Computed values

[r²SCAN+rVV10] VTe2/ML PtSe2 junction: work per unit area to rigidly separate the interface = 0.298 J/m², interlayer distance = 3.41 angstrom, WF of the contact = 4.829 eV, ΔE_vac on adding the sheet = 0.130 eV
[r²SCAN+rVV10] Ru (11-20)/ML HfS2 junction (remark: the sheet didn't stay whole): work per unit area to rigidly separate the interface = 2.811 J/m², interlayer distance = 1.344 angstrom, WF of the contact = 4.446 eV, ΔE_vac on adding the sheet = 0.716 eV
[r²SCAN+rVV10] Ni (100)/ML arsenene junction (remark: the sheet didn't stay whole): work per unit area to rigidly separate the interface = 2.11 J/m², interlayer distance = 2.01 angstrom, WF of the contact = 5.04 eV, ΔE_vac on adding the sheet = -0.411 eV
[r²SCAN+rVV10] Ru (11-20)/ML MoTe2 junction: work per unit area to rigidly separate the interface = 1.86 J/m², interlayer distance = 2.43 angstrom, WF of the contact = 4.46 eV, ΔE_vac on adding the sheet = -0.121 eV
[r²SCAN+rVV10] Ti2CCl2/ML WSe2 junction: work per unit area to rigidly separate the interface = 0.284 J/m², interlayer distance = 3.37 angstrom, WF of the contact = 4.62 eV, ΔE_vac on adding the sheet = 0.0935 eV
[r²SCAN+rVV10] Fe (110)/ML PtSe2 junction: work per unit area to rigidly separate the interface = 1.822 J/m², interlayer distance = 2.16 angstrom, WF of the contact = 4.908 eV, ΔE_vac on adding the sheet = 0.112 eV
[r²SCAN+rVV10] Ir (111)/ML SnSe2 junction (remark: the sheet didn't stay whole): work per unit area to rigidly separate the interface = 4.45 J/m², interlayer distance = 1.91 angstrom, WF of the contact = 5.54 eV, ΔE_vac on adding the sheet = -0.00751 eV
[r²SCAN+rVV10] monolayer GaSe on W(100) (remark: the sheet didn't stay whole): work per unit area to rigidly separate the interface = 4.40 J/m², interlayer distance = 1.84 angstrom, WF of the contact = 4.21 eV, ΔE_vac on adding the sheet = 0.747 eV
[r²SCAN+rVV10] TiS2/ML WSi2N4 junction: work per unit area to rigidly separate the interface = 0.306 J/m², interlayer distance = 3.312 angstrom, WF of the contact = 5.910 eV, ΔE_vac on adding the sheet = -0.713 eV
[r²SCAN+rVV10] monolayer SnSe2 on Ta(100) (remark: the sheet didn't stay whole): work per unit area to rigidly separate the interface = 7.041 J/m², interlayer distance = 1.418 angstrom, WF of the contact = 3.862 eV, ΔE_vac on adding the sheet = 1.462 eV
[r²SCAN+rVV10] TiSe2/ML MoSe2 junction: work per unit area to rigidly separate the interface = 0.287 J/m², interlayer distance = 3.43 angstrom, WF of the contact = 5.48 eV, ΔE_vac on adding the sheet = -0.129 eV
[r²SCAN+rVV10] Os (0001)/ML ZrSe2 junction (remark: the sheet didn't stay whole): work per unit area to rigidly separate the interface = 1.917 J/m², interlayer distance = 2.302 angstrom, WF of the contact = 5.401 eV, ΔE_vac on adding the sheet = -0.421 eV